Q: What does DD-r²SCANH give for BaEr2Te4 [Pnma, no. 62] (remark: 4f levels left out)?
A: The computed E_g is 1.6 eV.